First-principles data

Task: estimate the r²SCAN result for Sr<sub>2</sub>Mg<sub>16</sub>Zn [R3m, #160].
Answer: ΔE<sub>hull</sub> 27 meV per atom, cohesion energy 1.75 eV per atom, density of states at the Fermi level 0.45 per eV per atom, γ<sub>bare</sub> 19.9 mJ/(mol K²) and calculated density 2.18 g/cm^3

Q: What does r²SCAN give for HfNbBi [C2/m]?
A: The ΔE<sub>hull</sub> is 64 meV per atom, the cohesion energy is 5.13 eV per atom, the density of states at the Fermi level is 0.70 per eV per atom, the γ<sub>bare</sub> is 4.95 mJ/(mol K²), the calculated density is 11.28 g/cm^3 and the formation energy with SOC is -0.078 eV per atom.